Simulation summary

CuInSiTe4 [I-4] by HSE06+SOC => undoped Seebeck coefficient with scattering by density of states (900 K) 324 μV/K
CeTi2O6 [C2/c] by r²SCAN+SOC => undoped Seebeck coefficient with scattering by density of states (900 K) 997 μV/K